| Compound | Space group | Case | Method | Remark | Result |
|---|---|---|---|---|---|
| Ta₆CSb | #148 | - | HSE06 | - | cell volume per atom 16.9 Å3/atom |
| TaTi₂(101̄1) | #191 | 11.3 Å film | HSE06 | doubtful: a label or description may not fit the structure that was computed | vacuum work function 4.52 eV |
| CuPtMo | #187 | - | r2SCAN | - | cell volume per atom 14.1 Å3/atom |
| Pt₁₅Mg₄Sc | #123 | - | r2SCAN | - | EFG Vzz (Sc) -0.09 ×10²¹ V/m²; ηQ(Sc) 0.00; unsigned quadrupole coupling constant (QCC) of Sc 0.495 MHz; highest nuclear quadrupole resonance frequency of scandium 0.106 MHz |